Calculated properties

r2SCAN+U run on Mn4Al3As3TeSe3 (Pmn21) finished: net moment per formula unit = 0.00 μB
r2SCAN run on ScVPd14 (P4/mmm) finished: net moment per formula unit = 1.25 μB
r2SCAN+rVV10 run on Hg2Mo2TeO9 (P21/c) finished: net moment per formula unit = 0.00 μB
r2SCAN run on Ba3In2F12 (P4/mbm) finished: net moment per formula unit = 0.00 μB
PBEsol run on double perovskite Sr2FeCoO6 (Fm-3m) finished: net moment per formula unit = 5.72 μB
HSE06 run on Mn4Rh4BiSb3 (P-43m) (remark: another spin order may be lower) finished: net moment per formula unit = 15.82 μB
r2SCAN run on Zr5CoPb3 (P63/mcm) finished: net moment per formula unit = 0.62 μB
r2SCAN run on HfZrRe4 (P-3m1) finished: net moment per formula unit = 0.00 μB
PBE run on Mn3BiO8 (R-3m) (remark: another spin order may be lower) finished: net moment per formula unit = 8.00 μB
r2SCAN run on Ni2AlZr2N5 (I4/mmm) finished: net moment per formula unit = 0.00 μB
r2SCAN+rVV10 run on K2SrBe2F8 (R-3m) finished: net moment per formula unit = 0.00 μB
r2SCAN run on Ti5O7Cl6 (C2) finished: net moment per formula unit = 0.00 μB